Calculated properties

the Au₃Sn₂Ge₂ (001) surface (space group C2/m, #12) (film thickness 12.5 Å) was studied in AM05, where its work function equals 4.36 eV.
Sr₂PtZn (space group P2₁/m, #11) was studied in r2SCAN meta-GGA, where its states at the Fermi level equals 0.57 per eV per atom.
Within r2SCAN+U, VSiO₃ (space group C2/c, #15) is found to have a calculated least direct gap of 2.58 eV.
Within r2SCAN meta-GGA, Li₂ZnSnO₄ (space group Pc, #7) is found to have a mean electron effective mass of 0.40 electron masses.
Within r2SCAN+rVV10 shifted to the HSE06 gap, Rb₂KAmCl₆ (space group R3̄m, #166) is found to have an onset of direct absorption at 1 per μm of 4.96 eV, a calculated onset above band gap of 1.89 eV, an onset of direct absorption at 10 per μm of 6.71 eV, a direct absorption at 589 nm of 0.00 per μm and an efficiency of an ideal solar cell 0.5 μm thick by direct absorption of 0.5 %.
ScCoPdGa (space group F4̄3m, #216) was studied in r2SCAN+SOC, where its magnetic anisotropy constant equals -0.61 MJ/m³ and its magnetic anisotropy energy equals -0.22 meV per magnetic atom.
HfTiZnN (space group Cmcm, #63) was studied in r2SCAN meta-GGA, where its volume equals 13.7 Å³ per atom.
NaCu₃ZrTe₄ (space group P4̄3m, #215) was studied in r2SCAN+SOC, where its valence split off energy equals 0.19 eV, its valence spin splitting equals 0.00 meV, its conduction spin splitting equals 0.00 meV and its conduction spin splitting coefficient α equals 0.08 eV Å.
Within r2SCAN meta-GGA, Cu6AgGa (space group P-6m2) is found to have a colour CIELAB (L*) of 88, a colour CIELAB (a*) of 4, a colour CIELAB (b*) of 11 and a colour CIELAB (C*) of 12.
LiCdZnInTe₄ (space group I4̄, #82) was studied in r2SCAN meta-GGA, where its density equals 5.18 g/cm³, its energy above competing phases equals 3 meV/atom and its cohesive energy equals 2.62 eV/atom.
Within GFN1-xTB (tight binding), ordered Sn₀.₂₅Si₀.₇₅ (space group Cm, #8) (under biaxial strain of +3% in the (001) plane) is found to have a lowest optical phonon at the zone centre (negative if imaginary) of 45.47 cm⁻¹.
Within r2SCAN meta-GGA, ordered In₀.₁₈₇₅Ga₀.₈₁₂₅ (space group Pmm2, #25) is found to have an electrons per atom (filled shells, Ga 4p) of 1.9 and a band centre from the Fermi level (filled shells, Ga 4p) of -3.96 eV.
Cs₂CeTe₃O₁₂ (space group R3̄m, #166) was studied in r2SCAN+SOC, where its valence spin splitting equals 0.00 meV, its valence spin splitting coefficient α equals 0.00 eV Å, its conduction spin splitting equals 0.00 meV and its conduction spin splitting coefficient α equals 0.00 eV Å.
Zn vacancy in Ca3Zn3Te2O12 (space group Ia-3d) was studied in HSE06 hybrid DFT, where its transition level above valence band (+2/+1) equals 1.39 eV, its transition level below conduction band (+2/+1) equals 2.84 eV, its transition level above valence band (-1/-2) equals 1.61 eV and its transition level below conduction band (-1/-2) equals 2.62 eV.
La₂YAgS₅ (space group Cmc2₁, #36) was studied in r2SCAN meta-GGA, where its electrons per atom (filled shells, S 3p) equals 4.7 and its band centre from the valence band top (filled shells, S 3p) equals -3.02 eV.
Zr₆CN₂ (space group P3̄1m, #162) was studied in r2SCAN meta-GGA, where its reflectance (450 nm) equals 40 %, its reflectance (550 nm) equals 44 %, its reflectance (633 nm) equals 48 % and its reflectance (650 nm) equals 48 %.
Within r2SCAN meta-GGA, the 121Sb Mössbauer spectrum of YSbF8 (space group P21/m) is found to have an isomer shift against InSb (Sb) of 10.08 mm/s, a quadrupole coupling (Sb) of 2.90 mm/s, a field gradient Vzz (Sb) of -6.61 ×10²¹ V/m² and a field gradient's asymmetry (Sb) of 0.36.
ordered Sc₀.₇₅Al₀.₂₅N (space group P3m1, #156) was studied in r2SCAN meta-GGA, where its volume equals 11.2 Å³ per atom.
Within r2SCAN meta-GGA, Zr₃Co₂ (space group C2/m, #12) is found to have a shear modulus of 39 GPa.
Within r2SCAN meta-GGA, B2 TaRu (space group Pm-3m) (remark: elastically unstable) is found to have an elastic constant (C11) of 248 GPa, an elastic constant (C12) of 264 GPa and an elastic constant (C44) of 84.2 GPa.
Mn₂Pd₈P (space group Immm, #71) was studied in r2SCAN meta-GGA, where its states at the Fermi level equals 0.32 per eV per atom.
cubic Laves phase SrPd₂ (space group Fd3̄m, #227) was studied in r2SCAN meta-GGA, where its electron phonon coupling lambda equals 0.14, its three lowest branches share of lambda equals 27 %, its superconducting temperature equals 0.00 K, its superconducting temperature anisotropic equals 0.00 K, its Sommerfeld coefficient with phonon enhancement equals 2.3 mJ/(K² mol of formula units) and its states of both spins at Fermi level equals 0.29 per eV per atom.
Nb₂MoCrN₄ (space group C2/m, #12) was studied in DFT (PBEsol), where its density of states within about 0.4 eV of the Fermi level equals 0.323 states/eV per atom and its largest spin moment on one atom equals 1.865 μB.
Within r2SCAN meta-GGA, MnAl₂H₅ (space group I4mm, #107) is found to have an electron density of states mass of 4.2 m_e, an effective density of conduction states at 300 K of 2.2e+20 per cm³, a distance to the next conduction band of 0.97 eV, a hole mass of 0.82 m_e, a hole density of states mass of 0.97 m_e and an effective density of valence states at 300 K of 2.4e+19 per cm³.